Simulation summary

When HfMn3Pt12 (P4/mmm) is calculated with r²SCAN, the magnetic moment per atom is 0.87 μB per atom.